r2SCAN+U run on Ca2Cr(PO4)2·2H2O (P-1, #2) finished: energy above hull = 24 meV/atom, density = 3.08 g/cm³
r2SCAN+rVV10 run on K3BiSc2Se6 (C2/m, #12) finished: energy above hull = 6 meV/atom, cohesive energy = 4.06 eV/atom, density = 4.54 g/cm³, formation energy with spin-orbit coupling = -1.537 eV/atom
DFT (r2SCAN) run on Sr2YBiCu2O7 (Ima2) finished: energy above hull = 28 meV/atom, cohesive energy = 5.07 eV/atom, density = 6.60 g/cm³, formation energy with spin-orbit coupling = -2.141 eV/atom
r2SCAN+rVV10 run on ordered CsSn0.5Ge0.5Br3 (Fm-3m, #225) finished: energy above hull = 20 meV/atom, cohesive energy = 3.09 eV/atom, density = 4.36 g/cm³, formation energy with spin-orbit coupling = -1.288 eV/atom
r2SCAN+rVV10 run on Ba6TeSe2S3 (C2/m, #12) finished: energy above hull = 21 meV/atom, cohesive energy = 4.89 eV/atom, density = 4.71 g/cm³, formation energy with spin-orbit coupling = -2.353 eV/atom
r2SCAN+rVV10 run on La2Cl5 (P2_1/m, #11) finished: energy above hull = 9 meV/atom, cohesive energy = 4.88 eV/atom, density = 3.90 g/cm³
DFT (r2SCAN) run on Li4PbGeO6 (C2) finished: energy above hull = 24 meV/atom, cohesive energy = 4.34 eV/atom, density = 5.74 g/cm³, formation energy with spin-orbit coupling = -1.815 eV/atom
r2SCAN+U+rVV10 run on Cs3PbMn2Cl9 (P-3m1) finished: energy above hull = 10 meV/atom, density = 3.94 g/cm³, formation energy with spin-orbit coupling = -1.881 eV/atom
r2SCAN+rVV10 run on Sr3SnS4 (I4/mmm, #139) finished: energy above hull = 32 meV/atom, cohesive energy = 4.67 eV/atom, density = 3.99 g/cm³, formation energy with spin-orbit coupling = -1.966 eV/atom
DFT (r2SCAN) run on K2Cd2O3 (P21/c) finished: energy above hull = 0.0 meV/atom, cohesive energy = 3.05 eV/atom, density = 4.58 g/cm³
r2SCAN+U run on YCrTiO5 (Pbam, #55) finished: energy above hull = 0.0 meV/atom, density = 4.91 g/cm³
DFT (r2SCAN) run on Mg2MnNpO8 (Cmmm) finished: energy above hull = 146 meV/atom, cohesive energy = 5.21 eV/atom, density = 5.86 g/cm³, formation energy with spin-orbit coupling = -2.431 eV/atom
r2SCAN+U run on BaMgTiF7 (P2_1/c, #14) finished: energy above hull = 1 meV/atom, density = 4.28 g/cm³
r2SCAN+rVV10 run on Cs2N2Br (C2/m, #12) finished: energy above hull = 35 meV/atom, cohesive energy = 3.49 eV/atom, density = 3.67 g/cm³
r2SCAN+rVV10 run on VF5 (P2_12_12_1, #19) finished: energy above hull = 0.0 meV/atom, cohesive energy = 4.51 eV/atom, density = 3.24 g/cm³
r2SCAN+rVV10 run on Rb2In2Sb3 (P21/c) finished: energy above hull = 0.0 meV/atom, cohesive energy = 2.69 eV/atom, density = 4.96 g/cm³, formation energy with spin-orbit coupling = -0.496 eV/atom
r2SCAN+rVV10 run on Cs3Tm2YS6 (C2/m, #12) (remark: 4f levels left out) finished: energy above hull = 3 meV/atom, density = 5.03 g/cm³
DFT (r2SCAN) run on In4SnS8 (R3m, #160) finished: energy above hull = 19 meV/atom, cohesive energy = 3.49 eV/atom, density = 4.48 g/cm³, formation energy with spin-orbit coupling = -0.682 eV/atom
DFT (r2SCAN) run on AlPO4-11 (Ima2, #46) finished: energy above hull = 19 meV/atom, cohesive energy = 5.90 eV/atom, density = 1.87 g/cm³; vs expt.: AlPO4 (P3121): density = 2.57 g/cm³ (printed as specific gravity)
DFT (r2SCAN) run on Li3PrPm2Se6 (C2/m, #12) (remark: 4f levels left out) finished: energy above hull = 5 meV/atom, density = 5.15 g/cm³
r2SCAN+rVV10 run on C4H8CdCl2N8 (P21/c) finished: energy above hull = 93 meV/atom, cohesive energy = 4.31 eV/atom, density = 2.25 g/cm³
DFT (r2SCAN) run on ordered Hf0.5Zr0.5O2 (P2_1/c, #14) finished: energy above hull = 52 meV/atom, cohesive energy = 7.62 eV/atom, density = 7.27 g/cm³, formation energy with spin-orbit coupling = -3.718 eV/atom
r2SCAN+U run on CdCr2PaO8 (I-4m2, #119) finished: energy above hull = 126 meV/atom, density = 6.05 g/cm³, formation energy with spin-orbit coupling = -2.356 eV/atom
r2SCAN+rVV10 run on RaCl2 (Fm-3m, #225) finished: energy above hull = 15 meV/atom, cohesive energy = 4.39 eV/atom, density = 4.72 g/cm³, formation energy with spin-orbit coupling = -2.951 eV/atom; vs expt.: RaCl2 (orthorhombic, Pnma): density = 4.9 g/cm³ (298 K)
r2SCAN+rVV10 run on Sr2PI (R-3m) finished: energy above hull = 0.0 meV/atom, cohesive energy = 3.90 eV/atom, density = 4.05 g/cm³, formation energy with spin-orbit coupling = -1.675 eV/atom
r2SCAN+U run on Ni15Te12O34Cl10 (P-1) finished: energy above hull = 5 meV/atom, density = 5.16 g/cm³, formation energy with spin-orbit coupling = -1.173 eV/atom
r2SCAN+rVV10 run on K3TlPu2S6 (C2/m) finished: energy above hull = 14 meV/atom, cohesive energy = 4.16 eV/atom, density = 5.11 g/cm³, formation energy with spin-orbit coupling = -1.581 eV/atom
r2SCAN+rVV10 run on LiI·2H2O (P-1, #2) finished: energy above hull = 0.0 meV/atom, cohesive energy = 3.46 eV/atom, density = 2.78 g/cm³, formation energy with spin-orbit coupling = -1.192 eV/atom; vs expt.: LiI(H2O)2 (phase not stated): density = 2.607 g/cm³, formation enthalpy = -213.03 kcal/mol (298 K)
DFT (r2SCAN) run on AgMnS2 (P-1, #2) finished: energy above hull = 2 meV/atom, cohesive energy = 3.62 eV/atom, density = 5.04 g/cm³
DFT (r2SCAN) run on CaPdPt2O6 (Cmmm) finished: energy above hull = 0.0 meV/atom, cohesive energy = 4.71 eV/atom, density = 8.89 g/cm³, formation energy with spin-orbit coupling = -1.269 eV/atom
r2SCAN+rVV10 run on Cs2PbCu2Br6 (C2/m, #12) finished: energy above hull = 40 meV/atom, cohesive energy = 3.13 eV/atom, density = 4.76 g/cm³, formation energy with spin-orbit coupling = -1.122 eV/atom
DFT (r2SCAN) run on double perovskite Sr2CuTeO6 finished: energy above hull = 0.0 meV/atom, cohesive energy = 4.71 eV/atom, density = 6.11 g/cm³, formation energy with spin-orbit coupling = -2.018 eV/atom